First-principles data

formula; space group; system; functional; remark; result
CrZn5; #189; -; r²SCAN + spin-orbit coupling; -; total spin magnetisation (μ₀M_spin) 0.56 T
27R-SiC; #160; B_C center, site 3a at 0 0 0.03; r²SCAN with HSE06 band edges; -; spectral width of the emission at room temperature (e⁻ capture, initial q = 0) 0.43 eV
K5AuP2; #194; Ba_Au center, in the growth that favours it most; r²SCAN+rVV10 with HSE06 band edges; further charges may be stable; defect formation energy with EF halfway between the VBM and CBM 1.57 eV
CoNi4Ir; #2; -; r2SCAN meta-GGA; -; total magnetic moment per atom 0.98 μB per atom
ZrFeAs; #139; -; r2SCAN meta-GGA; -; mean imaginary part of the interband dielectric function from 800 to 2500 nm 29
Ag2SeO3; #14; -; r2SCAN meta-GGA; -; "C11 65.5 GPa; C12 42.3 GPa; C13 36.8 GPa; C22 58.6 GPa; C23 43.1 GPa; C33 48.3 GPa"
(110) ErCu4Au surface; #216; outermost layer half a plane of Cu, subsurface ErCu2Au; r2SCAN meta-GGA; -; isotropic surface stress f (tensile positive) 1.3 N/m
BaGaGeH; P3m1; -; HSE06 + spin-orbit coupling; -; "undoped conductivity σ divided by scattering time τ at 600 K 0.0014 ×10¹⁸ per Ω m s; undoped conductivity σ divided by scattering time τ at 900 K 0.047 ×10¹⁸ per Ω m s"